Simulation summary

Formula & Space group & Functional & Theoretical Eg (one spin channel) [eV] \\
\hline
Cs5PdAs2 & P63/mmc & HSE06 & 0.93 \\
Na3CrV2Te6 & C2/m & HSE06 & 1.39 \\
Tl2NiBr6 & Fm-3m & HSE06 & 1.68 \\
Tl3PaNp2S6 & C2/m & HSE06 & 2.88 \\
La2NiFeO6 & C2/m & HSE06 & 3.75 \\
Ce2NpN4 & Pbam & HSE06 & 2.64 \\
Th6BCl15 & Im-3m & HSE06 & 1.48 \\
Y6CoS5 & C2/m & HSE06 & 0.71 \\
K2CoI5 & I4mm & HSE06 & 2.64 \\
MnRh2TeO8 & P2/m & HSE06 & 1.40 \\
Cs3Rb2(O2)4 & C2/m & HSE06 & 4.75 \\